Simulation summary

Q: What does DFT (PBEsol) give for a (131) slab of BaAg4Cd (space group #65)?
A: The E_surf is 0.73 J/m2.

Q: What does r2SCAN meta-GGA give for the (111) surface of Lu4Zr3O12 (space group P-1)?
A: The E_surf is 1.01 J/m2.

Task: estimate the DFT (PBEsol) result for the (110) surface of Ni4ZnAl3 (space group P4/mmm) (8.1 Å film).
Answer: E_surf 1.80 J/m2

Task: estimate the r2SCAN+D3(BJ)-ATM result for a (010) slab of YAlN2 (space group #33) (10.5 Å film).
Answer: E_surf 1.72 J/m2

Q: What does r2SCAN meta-GGA give for the (011) surface of Sc4GaTe3 (space group P2/c)?
A: The E_surf is 0.71 J/m2.

Q: What does r2SCAN meta-GGA give for the (302) surface of PtN2 (space group Pa-3) (remark: perhaps lowered by a distortion)?
A: The E_surf is 2.44 J/m2.

Task: estimate the PET-OMAD-S (machine-learned potential) result for a (11-20) slab of ordered Mg0.2Hg0.4Zn0.4Te (space group #160) (6.7 Å film).
Answer: E_surf 0.25 J/m2

Q: What does DFT-LDA give for a (100) slab of Pd5Sn (space group #65) (8.0 Å film) (remark: doubtful: it includes the strain energy of another functional's geometry)?
A: The E_surf is 1.80 J/m2.

Task: estimate the r2SCAN+rVV10 result for a (11-1) slab of K2Si2S5 (space group #15).
Answer: E_surf 0.31 J/m2

Task: estimate the r2SCAN meta-GGA result for a (001) slab of Cu2ZnGeTe4 (space group #121).
Answer: E_surf 0.38 J/m2

Task: estimate the r2SCAN meta-GGA result for a (100) slab of Mo3NiB3 (space group #63) (outermost layer Mo3NiB3, subsurface Mo3NiB3).
Answer: E_surf 3.89 J/m2

Q: What does r2SCAN meta-GGA give for the (010) surface of MgCd2Se3 (space group Imm2)?
A: The E_surf is 0.38 J/m2.

Task: estimate the r2SCAN meta-GGA result for the (001) surface of Y2AlSi (space group Amm2).
Answer: E_surf 0.97 J/m2

Q: What does r2SCAN meta-GGA give for a (11-20) slab of PtAgCu5Al (space group #160) (6.2 Å film)?
A: The E_surf is 1.42 J/m2.

Q: What does r2SCAN meta-GGA give for a (100) slab of CaPdHg5 (space group #123)?
A: The E_surf is 0.53 J/m2.

Task: estimate the r2SCAN meta-GGA result for a (001) slab of MgZr2Ga2 (space group #127).
Answer: E_surf 1.98 J/m2

Q: What does r2SCAN+rVV10 give for a (100) slab of CeZrIn6 (space group #123)?
A: The E_surf is 1.07 J/m2.

Q: What does r2SCAN meta-GGA give for a (11-21) slab of ScNb2B6 (space group #191)?
A: The E_surf is 2.53 J/m2.

Q: What does r2SCAN meta-GGA give for a (110) slab of β-magnesium molybdate?
A: The E_surf is 0.32 J/m2.

Q: What does r2SCAN meta-GGA give for a (110) slab of Mn5FeIr3 (space group #63)?
A: The E_surf is 2.19 J/m2.

Task: estimate the DFT (PBEsol) result for a (0001) slab of IrCo2Al4 (space group #166) (6.5 Å film).
Answer: E_surf 1.95 J/m2

Task: estimate the HSE06 hybrid DFT result for a (11-20) slab of Y2PtTe (space group #166) (8.2 Å film) (remark: doubtful: it includes the strain energy of another functional's geometry).
Answer: E_surf 0.90 J/m2

Task: estimate the PET-OMat-S (machine-learned potential) result for the (10-10) surface of Sc2RhGa3 (space group P63/mmc) (13.6 Å film).
Answer: E_surf 1.06 J/m2

Q: What does r2SCAN meta-GGA give for a (010) slab of CaV4O8 (space group #8) (outermost layer CaV4O8, subsurface CaV4O8)?
A: The E_surf is 1.32 J/m2.

Task: estimate the r2SCAN meta-GGA result for a (101) slab of Pt2MnSi (space group #62).
Answer: E_surf 1.44 J/m2

Task: estimate the r2SCAN meta-GGA result for the (10-11) surface of CaPt3Al2 (space group P6/mmm).
Answer: E_surf 1.62 J/m2

Task: estimate the r2SCAN meta-GGA result for a (110) slab of Heusler Ru2MnSn (outermost layer Ru2MnSn, subsurface Ru2MnSn).
Answer: E_surf 1.98 J/m2

Task: estimate the r2SCAN meta-GGA result for a (011) slab of LaCuTeS (space group #14) (outermost layer Te, subsurface La).
Answer: E_surf 0.58 J/m2

Task: estimate the DFT (PBEsol) result for a (010) slab of LaRh2Zn5 (space group #71) (7.5 Å film).
Answer: E_surf 1.15 J/m2

Task: estimate the HISS result for the (100) surface of Zr2N2O (space group I4/mmm) (12.0 Å film) (remark: doubtful: it includes the strain energy of another functional's geometry).
Answer: E_surf 1.19 J/m2

Q: What does r2SCAN+rVV10 give for a (0001) slab of RbTh2P3 (space group #164) (another cut) (remark: may be polar)?
A: The E_surf is 0.99 J/m2.

Q: What does MACE-MPA-0 (machine-learned potential) give for the (101) surface of Ir2PdGa3 (space group P4/mmm) (8.4 Å film)?
A: The E_surf is 1.50 J/m2.